Computed values

When rock-salt InN (space group Fm-3m) is calculated with r²SCAN, the volume of the unit cell (Z = 4) is 100.9 Å³.
We ran PBEsol on CaCd2As2 (space group P-3m1) and found that its volume of the unit cell is 117.8 Å³ and its number of formula units Z is 1.
We ran PBEsol on trigonal Nb3Ta3CN2 (space group P3m1) and found that its volume of the unit cell (Z = 1) is 121.0 Å³.
We ran r2SCAN+U on orthorhombic SnCr2TeO8 (space group Cmmm) and found that its volume of the unit cell is 260.6 Å³ and its number of formula units Z is 2.
We ran r2SCAN+rVV10 on monoclinic NiCo2Fe (space group C2/m) and found that its volume of the unit cell (8 atoms) is 87.08 Å³.
We ran HSE06+D3 on monoclinic C4H4S2 (space group P2_1) and found that its volume of the unit cell (20 atoms) is 302.2 Å³ and its volume per atom is 15.11 Å³.
When tetragonal Al4AsSb3 (space group I-42m) is calculated with PET-OMAD-S (machine-learned potential), the volume of the unit cell is 438.9 Å³ and the number of formula units Z is 2.
We ran HSE06 on trigonal RuMo2 (space group P-3m1) and found that its volume of the unit cell (6 atoms) is 88.75 Å³.